Calculations on PtIrRhZr (Pmmm) with r2SCAN yield a formation energy of -0.91 eV/atom.
Calculations on Li₃CmS₃ (R3̄) with r2SCAN yield an electron mass (in the ab plane) of 7.9 m_e and an electron mass (along c) of 45 m_e.
With SCAN, we obtain for SiGe₃S₄Se₄ (Imm2) (remark: doubtful) a hole mass (harmonic mean over directions) of 1.014 m_e.
With r²SCAN with spin–orbit coupling, we obtain for hole transport in rubidium metaarsenite (RbAsO₂) (Pbcm) (remark: The holes are so heavy that they may hop rather than move in bands, which the calculation assumes) a Seebeck coefficient at 300 K (doping 1e+18 per cm³) of 753 μV/K, a Seebeck coefficient at 300 K (doping 1e+19 per cm³) of 554 μV/K, a Seebeck coefficient at 300 K (doping 1e+20 per cm³) of 357 μV/K and a Seebeck coefficient at 300 K (doping 1e+21 per cm³) of 169 μV/K.
Calculations on Sc₃GeS₂ (Immm) (wavelength: 633, thickness: 10) with PBEsol, for the best-conducting or the mean polarisation (remark: above a zero of ε1 at 1.09 eV that is too damped to count) yield an energy of the lowest plasmon for the best-conducting or the mean polarisation of 17.91 eV.
With r2SCAN, we obtain for ZnTi₅Sb₂ (I4/mcm) a shear modulus of 71.4 GPa, a Young's modulus of 180 GPa, a Poisson ratio of 0.26, a density of 6.48 g/cm³, a hydrostatic bulk modulus of 125 GPa and a universal anisotropy index of 0.20.
With r2SCAN, we obtain for GaCoFe₄ (P4/mmm) a shear modulus of 57 GPa.
With r²SCAN+DMFT at 600 K with a fixed double counting, paramagnetic, we obtain for GaNiZr (P6̄2m) a paramagnet's gap by DMFT of 0.0 eV, a mass enhancement by DMFT of 1.10, an electronic heat capacity coefficient γ by DMFT, per formula unit of 2.3 mJ/(mol K²), a largest instantaneous local moment along one axis by DMFT of 1.03 μB and a paramagnet's largest lasting local moment along one axis by DMFT of 0.10 μB.